triclinic barium yttrium gallium sulfide Ba2YGaS5 in No. 2 was studied in r²SCAN+rVV10, where its cell volume per atom equals 26 Å3/atom.
Within DFT (r2SCAN), β-NaFeO2-type cadmium germanium nitride (at 600 K) is found to have an a-axis lattice thermal conductivity of a single 100 nm grain of 4.2 W/(m·K), a grain-interior phonon thermal conductivity parallel to b at 100 nm grain size of 4.9 W/(m·K) and a lattice thermal conductivity along the c axis within a single 100 nm grain of 4.7 W/(m·K).
orthorhombic Ge1 Si5 in No. 21 was studied in DFT-PBEsol, where its orientationally averaged effective hole mass (harmonic average) equals 0.202 m_e.
orthorhombic Sc-Cr-Ir compound Sc6CrIr5 in No. 71 (at 3 GPa) was studied in PBEsol+DMFT, where its maximum dynamically screened moment of a d shell in the paramagnetic state equals 3.686 Bohr magnetons and its largest equal-time local magnetic moment of any d shell equals 3.869 Bohr magnetons.
monoclinic Nb1 Rb3 Se3 Te1 in No. 9 was studied in DFT (LDA), where its orientationally averaged effective hole mass (harmonic average) equals 1.934 m_e.
Within DFT-PBEsol, monoclinic copper indium antimonide Cu2In2Sb in No. 12 is found to have an incompressibility of 68 GPa.
orthorhombic magnesium gallium fluoride MgGaF5 in No. 19 was studied in DFT (r2SCAN), where its square root of the a-axis mean-square displacement of F at 298 K equals 0.099 Å, its root-mean-square displacement of fluorine atoms along b at 298 K equals 0.099 Å and its root-mean-square displacement of fluorine along the c axis at 298 K equals 0.100 Å.
rhombohedral As1 Hf2 Se2 in No. 166 was studied in r²SCAN+rVV10, where its magnitude of the As quadrupole coupling constant equals 17.0 MHz, its frequency of the uppermost As NQR line equals 8.52 MHz, its electric field gradient V_zz at Se equals 0.38 ×10²¹ V/m² and its asymmetry parameter η of the Se EFG tensor equals 0.00.
Within HSE06 with spin–orbit coupling, the interface of AlAs1−xSbx (x = 0.5625) with InxAl1−xAs (x = 0.75) on a (001) AlAs0.4375Sb0.5625 substrate is found to have an E_c(In0.75Al0.25As) - E_c(AlAs0.4375Sb0.5625) of -0.768 eV, an E_v(AlAs0.4375Sb0.5625) - E_v(In0.75Al0.25As) of 0.115 eV, a computed band gap E_g of AlAs0.4375Sb0.5625 of 1.52 eV and a computed band gap E_g of In0.75Al0.25As of 0.862 eV.
La2Co5Zn12 in R-3m was studied in DFT (r2SCAN), where its electric field gradient V_zz at La equals -1.53 ×10²¹ V/m², its asymmetry parameter η of the La EFG tensor equals 0.00, its magnitude of the La quadrupole coupling constant equals 7.62 MHz and its frequency of the uppermost La NQR line equals 1.63 MHz.
cubic Laves phase titanium diberyllide was studied in DFT (r2SCAN), where its shortest Be–Be distance equals 2.27 Å and its minimum Ti–Be interatomic distance equals 2.67 Å.
Within DFT (r2SCAN), Y3PtAl3 in C2/m is found to have an average Bader charge of Y of 1.58 e, an average Bader charge of Pt of -3.35 e and an average Bader charge of Al of -0.47 e.
rhombohedral thallium beryllium tungsten fluoride TlBe2WF8 in No. 148 was studied in r²SCAN+U, where its cell volume per atom equals 14 Å3/atom.
Within MACE-MPA-0 (machine-learned potential), triclinic Cd1 Mg1 Mn4 S2 Se4 in No. 1 (remark: not the ground state; without LO-TO splitting) is found to have an ω_max(Γ) of 295 1/cm.
Within r²SCAN+rVV10, rhombohedral Cd4 Se1 Te3 in No. 160 is found to have a bandgap pressure coefficient α_P of 34.7 meV/GPa, a computed ∂E_g/∂(ln V) of -1.56 eV, a computed direct-gap volume deformation potential a_V of -1.56 eV and an incompressibility K of 44.9 GPa.
Within r²SCAN+U, rhombohedral B4 La1 Mo3 O12 in No. 155 is found to have a total magnetic moment per atom of 0.0 μ_B/atom.
monoclinic cesium lanthanum yttrium sulfide Cs3LaY2S6 in No. 12 was studied in r²SCAN+rVV10, where its n(Cs 5p) per atom summed over filled states equals 6.0, its barycentre of the filled part of the Cs 5p band referenced to the valence band edge E_v equals -7.82 eV, its n(La 5d) per atom summed over filled states equals 1.7, its n(La 4f) per atom summed over filled states equals 0.2, its barycentre of the filled part of the La 4f band referenced to the valence band edge E_v equals -0.70 eV and its n(Y 4d) per atom summed over filled states equals 1.7.
Within DFT (r2SCAN), SrCaCu2Ge2 in P-3m1 is found to have a minimum Cu–Ge interatomic distance of 2.40 Å, a minimum Ca–Cu interatomic distance of 3.17 Å and a minimum Sr–Ge interatomic distance of 3.32 Å.
Within r²SCAN with spin–orbit coupling, C10H8N4O2 in P-1 is found to have an electronic band gap at the r2SCAN+SOC level of 2.15 eV.
As vacancy in Ge2As2Te5 in P-3m1 (in the growth that favours it most) was studied in r²SCAN+rVV10 with HSE06 band edges, where its defect formation enthalpy with the Fermi energy at midgap equals -0.71 eV.
Within DFT (r2SCAN), Gd3Ni6Al2 in Im-3m is found to have a plasma frequency of 2.26 eV, a root-mean-square Fermi velocity of 3.03 ×10⁵ m/s, a ρ_0 × λ of 31.0 ×10⁻¹⁶ Ω m² and a transport spin polarization P_t of -7 %.
Within DFT-PBEsol, tetragonal praseodymium iron silicide PrFeSi in No. 129 is found to have a min. optical phonon freq. at Γ (imag. as negative) of 99.64 1/cm.
Within r²SCAN+rVV10, a ZrB12(111)/Ag(111) stack is found to have a shortest nearest-neighbour distance across the interface of 2.28 Å.
Within r²SCAN+rVV10, CsRb2Pa3S8 in Cm is found to have a computed E_gap of 0.0 eV.
PbCdF4 in C2/m (on the lattice of PbCuF4) was studied in DFT (r2SCAN), where its effective mass of electrons equals 0.54 m_e.
A self-trapped hole in CdSnSbP in Cc was studied in r²SCAN+rVV10 (remark: no self-trapped carrier was found), where its trapping energy E_trap equals 0.00 eV.
Within r²SCAN+rVV10 with HSE06 band edges, the PbTe(100)/tetragonal ZrO2(001) interface is found to have an E_v(PbTe) - E_v(ZrO2) of 3.87 eV and an E_c(PbTe) - E_c(ZrO2) of -1.44 eV.
rocksalt lanthanum antimonide was studied in r²SCAN+rVV10, where its rms atomic displacement of lanthanum per Cartesian direction at 298 K equals 0.087 Å and its rms atomic displacement of antimony per Cartesian direction at 298 K equals 0.089 Å.
Within r²SCAN+rVV10, the (112) surface of tetragonal As1 Ge5 Te4 in No. 139 is found to have a surface energy of 0.4 J m-2.
monoclinic Hf-Pd-Zn compound Hf2Pd3Zn2 in No. 12 was studied in DFT (r2SCAN), where its plasma frequency equals 3.38 eV, its root-mean-square Fermi velocity equals 4.33 ×10⁵ m/s, its ρ_0 × λ equals 20.0 ×10⁻¹⁶ Ω m², its lowest plasma frequency ω_p equals 3.15 eV, its ħω_p (max) equals 3.78 eV and its ρλ product along the best axis equals 16.4 ×10⁻¹⁶ Ω m².
Within r²SCAN+rVV10, tetragonal I1 O1 Pm1 in No. 129 is found to have a n(Pm 5d) per atom summed over filled states of 1.4, a barycentre of the filled part of the Pm 5d band referenced to the valence band edge E_v of -2.75 eV, a n(O 2p) per atom summed over filled states of 4.8, a barycentre of the filled part of the O 2p band referenced to the valence band edge E_v of -2.44 eV, a n(I 5p) per atom summed over filled states of 5.4 and a barycentre of the filled part of the I 5p band referenced to the valence band edge E_v of -1.29 eV.
Within DFT (r2SCAN), CaMg3Ge2 in C2/m is found to have a bare Drude plasma energy of 2.04 eV, a smallest principal Drude plasma energy ħω_p of 1.61 eV, a first (lowest) plasmon energy of 12.97 eV, an α_s (opaque sample) of 48 %, a T_vis of a 10 nm film of 16 % and a spectral extent of optical hyperbolicity of 0.00 eV.